1. tetragonal SrIrAl6 in P4/mmm: DFT-r2SCAN unscreened Drude ħω_p 5.10 eV, minimum principal-axis bare plasma energy ħω_p,min 3.97 eV, lowest-energy plasmon 14.89 eV, LSPR quality factor −ε′/ε″ (λ = 633 nm) 0.25, opaque-surface solar absorptance α_sol 38 %, T_lum (film thickness 10 nm) 33 %
2. C18H18Br2N2 in P21/c: r2SCAN+rVV10 energy offset between the first and second valence bands 0.00 eV
3. monoclinic SrGa2As2 in P2/m, carriers: holes: DFT-HSE06 mh* in the lightest direction (HSE06) 0.18 m₀, HSE06 hole effective mass along the heaviest direction 1.87 m₀, assured m*_DOS,h (HSE06) 0.52 m₀, valence band complexity factor Nv*K* from HSE06 1.6, assured valence-band Fermi surface complexity factor Nv*K* from HSE06 1.6, minimum vertical separation between the two highest valence bands near the VBM (HSE06) 0.40 eV
4. orthorhombic Y3Bi2Te in Immm: r2SCAN+rVV10 elastic tensor component C44 24.5 GPa, elastic tensor component C55 68.3 GPa, elastic tensor component C66 24.7 GPa
5. monoclinic Li2ZnSiSe4 in Pc: DFT-r2SCAN electron band mass 0.86 m₀
6. tetragonal TbNiB4 in I4/mmm: DFT-r2SCAN 5d-projected local density of states at the Fermi level per eV per terbium atom 0.42, 3d-projected local density of states at the Fermi level per eV per nickel atom 0.64, 2p-projected local density of states at the Fermi level per eV per boron atom 0.14
7. tetragonal Fe3Ni12Cu in P4/mmm: r2SCAN+SOC spin magnetization 1.17 T
8. NaNpCl5 in C2/c: r2SCAN+rVV10 computed minimum vertical gap between the valence and conduction bands 1.49 eV, computed electronic band gap Eg with SOC included 1.42 eV
9. tetragonal Sr2Pt4Al3Sn in P-4m2, (112) face, Al-terminated, with Pt beneath: DFT-r2SCAN isotropic part of the surface stress tensor (positive for tension) 1.3 N/m
10. Sc4Ni2AlGe4 in C2/m: DFT-r2SCAN Al quadrupolar coupling constant CQ (absolute value) 2.42 MHz, highest Al NQR frequency 0.672 MHz
11. triclinic Ni2Ti3V(PO4)6 in P1: DFT-HSE06 computed E_gap 1.52 eV
12. monoclinic La2(HPO3)3·H2O in C2/c: DFT-HSE06 computed minimum vertical gap between the valence and conduction bands 7.25 eV, computed electronic band gap Eg with SOC included 7.22 eV
13. monoclinic MgCl2·2H2O in C2/m: r2SCAN+rVV10 first-order pressure coefficient of the electronic gap 84.6 meV/GPa, computed dE_g/d ln V -2.01 eV, computed aV (lowest direct gap) -2.01 eV, incompressibility K 23.8 GPa
14. Ca2Mg12Au7 in P-6: DFT-r2SCAN 3d-projected local density of states at the Fermi level per eV per calcium atom 0.59, 5d-projected local density of states at the Fermi level per eV per gold atom 0.040
15. TiCo4Ga3 in I4/mmm: DFT-r2SCAN interband contribution to ε2 at 0.5 eV 16, interband contribution to ε2 at 0.75 eV 17, interband contribution to ε2 at 1 eV 17, interband contribution to ε2 at 1.25 eV 18, interband contribution to ε2 at 1.5 eV 19, interband contribution to ε2 at 2 eV 20
16. Bi2WO6 in C2/m: DFT-r2SCAN (remark: has imaginary modes) maximum imaginary frequency in the phonon spectrum (given as negative) -159 cm⁻¹, largest phonon frequency in the Brillouin zone 976 cm⁻¹, highest LO phonon frequency at Γ 918 cm⁻¹
17. tetragonal ordered CaIn0.5Al0.5 in P4/mmm: DFT-r2SCAN reflectance dip wavelength 540 nm, minimum reflectance of the dip 51 %
18. RhIr2Cu in P4mm: DFT-r2SCAN unscreened Drude ħω_p 6.45 eV, minimum principal-axis bare plasma energy ħω_p,min 5.80 eV, LSPR quality factor −ε′/ε″ (λ = 633 nm) 0.73, opaque-surface solar absorptance α_sol 22 %, T_lum (film thickness 10 nm) 11 %, hyperbolic bandwidth 0.00 eV
19. Li5Ni7O12 in C2: r2SCAN+U energy above hull (E_hull) 18 meV per atom, density 5.21 g/cm³
20. monoclinic SrGa2Ge2O8 in P21/c: r2SCAN+rVV10 K0 71 GPa
21. orthorhombic Ba4Li3AgSb4 in Imm2: TASK orientationally averaged effective hole mass (harmonic average) 0.292 m₀
22. triclinic AgBi2NpO8 in P-1: DFT-r2SCAN first-neighbor distance r(Np–O) 1.87 angstrom, first-neighbor distance r(Ag–O) 2.01 angstrom, first-neighbor distance r(Bi–O) 2.16 angstrom
23. tetragonal Pd4Ag5 in I4/mmm, (001) face, t_film = 4.0 Å: HSE12s (remark: doubtful: it includes the strain energy of another functional's geometry) surface formation energy 1.10 J/m2
24. VMo2 in P-3m1: SCAN volume 14.7 Å^3/atom